C15 LaRu₂ by PBE+D3 -> conventional cell volume 443.8 Å³, number of atoms in the cell 24
spinel ZnGa₂O₄ in Fd-3m by r2SCAN0 -> conventional cell volume (Z = 8) 565.6 Å³, volume per atom 10.10 Å³
VPO₅ in P4/nmm by vdW-DF2 -> conventional cell volume (14 atoms) 171.0 Å³
antiperovskite Mn₃PdN by DFT (r2SCAN) -> conventional cell volume 63.00 Å³, number of formula units Z 1, volume per atom 12.60 Å³
P₂H₄S₂ in C2/c by r2SCAN+D4 -> conventional cell volume 532.2 Å³, number of atoms in the cell 32
CaCdSe₂ in P-4m2 by r2SCAN+rVV10 -> conventional cell volume (4 atoms) 126.1 Å³
Sr₃CaCl₄Br₄ in Cm by DFT-PBEsol -> conventional cell volume 734.5 Å³, number of atoms in the cell 24, volume per atom 30.61 Å³
TiNiGa in P-62m by MACE-MPA-0 (machine-learned potential) -> conventional cell volume 125.5 Å³, number of formula units Z 3
KSnP in R3m by DFT (LDA) -> conventional cell volume (hexagonal axes) 251.2 Å³, number of formula units Z 3
Mn₄FeGe₃ in P-31m by DFT-PBE -> conventional cell volume 216.5 Å³, number of formula units Z 2, volume per atom 13.53 Å³
Hf₄MnIn₃ in P4/mmm by DFT (r2SCAN) -> conventional cell volume 165.0 Å³, number of formula units Z 1
Sc2C in P-3m1 by OFR2 -> conventional cell volume (3 atoms) 53.25 Å³
Ta4MoAs4 in I4/m by DFT (r2SCAN) -> conventional cell volume (Z = 2) 328.3 Å³
KAgTe in P4/nmm by DFT-PBEsol -> conventional cell volume 176.0 Å³, number of atoms in the cell 6
HfCo₃B₂ in R-3m by DFT-PBE -> conventional cell volume (hexagonal axes, Z = 9) 545.9 Å³, volume per atom 10.11 Å³
CsCuClI in Cmcm by DFT (r2SCAN) -> conventional cell volume (Z = 4) 535.8 Å³
Pb₂Cd₆Se₇S in Cm by DFT (r2SCAN) -> conventional cell volume (32 atoms) 784.9 Å³, volume per atom 24.53 Å³
Li₂Ba₂O₃ in I4/mmm by DFT (r2SCAN) -> conventional cell volume (14 atoms) 241.4 Å³
B2 AlRu in Pm-3m by SCAN -> conventional cell volume 26.06 Å³, number of formula units Z 1, volume per atom 13.03 Å³
VMo₂ in I4/mmm by DFT (LDA) -> conventional cell volume (6 atoms) 84.82 Å³
TiWRuC in P63mc by PW91 -> conventional cell volume 103.1 Å³, number of formula units Z 2, volume per atom 12.89 Å³
Ba₂PdTiO₅ in P4/mmm by r2SCAN+rVV10 -> conventional cell volume (9 atoms) 126.2 Å³
Ca₂MoSeO₈ in I-4 by DFT (LDA) -> conventional cell volume (Z = 2) 287.0 Å³
ScZr₂C₃ in C2/m by DFT-PBEsol -> conventional cell volume (Z = 4) 302.9 Å³, volume per atom 12.62 Å³